{"formula": "rubidium metaphosphate (RbPO3)", "sg": "Immm, no. 71", "case": "(011) surface plane", "xc": "r2SCAN meta-GGA", "remark": "perhaps lowered by a distortion", "surface energy γ [J/m2]": 0.09}
{"formula": "Y3MgCu2AgIn2", "sg": "Amm2, no. 38", "xc": "r2SCAN meta-GGA", "electric field gradient (EFG) V_zz at magnesium nuclei [×10²¹ V/m²]": 0.24, "EFG asymmetry (Mg)": 0.79, "magnitude of the Mg quadrupole coupling constant [MHz]": 1.16, "highest ν_NQR(Mg) [MHz]": 0.316, "electric field gradient (EFG) V_zz at copper nuclei [×10²¹ V/m²]": 3.16, "EFG asymmetry (Cu)": 0.39}
{"formula": "PdAu3", "sg": "I4/mmm", "xc": "HSE06 hybrid DFT", "cell volume per atom [Å³ per atom]": 16.9}
{"formula": "calcite-type ScBO3", "sg": "R-3c", "case": "(10-14) surface, ending in O over ScBO", "xc": "r2SCAN meta-GGA", "surface energy γ [J/m2]": 0.97}
{"formula": "NiSn3V16O48", "sg": "P1, no. 1", "xc": "r2SCAN meta-GGA", "cell volume per atom [Å³ per atom]": 14.3}
{"formula": "BaSr2O3", "sg": "Immm, no. 71", "case": "(010) surface plane, BaSr2O3 termination above BaSr2O3, from the bulk band edges", "xc": "r2SCAN meta-GGA", "surface electron affinity χ [eV]": 0.58}
{"formula": "NiRu", "sg": "P4/mmm, no. 123", "case": "with the lattice vectors of NiPt", "xc": "GGA-PBEsol", "remark": "without LO-TO splitting", "highest-frequency Γ mode without LO–TO splitting [cm-1]": 199}
{"formula": "Ga3O3(AsO4)", "sg": "R3m, no. 160", "xc": "r2SCAN meta-GGA", "effective e_33 along the optimum direction [C m⁻²]": 0.73, "max. longitudinal piezo coefficient d [pC/N]": 3.9, "maximum shear piezoelectric charge constant [pC/N]": 7.4, "magnitude of d_h [pC/N]": 2.7, "maximum longitudinal piezoelectric voltage coefficient g_33* [mV m/N]": 42.2, "largest squared thickness coupling factor [%]": 2.5}
{"formula": "Sr4SnN4", "sg": "P-1", "xc": "r2SCAN meta-GGA", "elastic stiffness C45 [GPa]": -9.3, "elastic stiffness C46 [GPa]": 3.4, "elastic stiffness C56 [GPa]": 3.4}
{"formula": "Cu6Zn8Al", "sg": "R-3, no. 148", "xc": "r2SCAN meta-GGA", "electric field gradient (EFG) V_zz at copper nuclei [×10²¹ V/m²]": -1.64, "EFG asymmetry (Cu)": 0.42, "magnitude of the Cu quadrupole coupling constant [MHz]": 8.73, "highest ν_NQR(Cu) [MHz]": 4.49, "electric field gradient (EFG) V_zz at aluminum nuclei [×10²¹ V/m²]": 4.31, "EFG asymmetry (Al)": 0.00}
{"formula": "CuMoSBr", "sg": "P63/m, no. 176", "xc": "r2SCAN meta-GGA", "ΔH_f [eV per atom]": -0.49}
{"formula": "TaMnAl2", "sg": "P4mm, no. 99", "xc": "r2SCAN meta-GGA", "ρλ product along the least favorable axis [×10⁻¹⁶ Ω m²]": 25.8}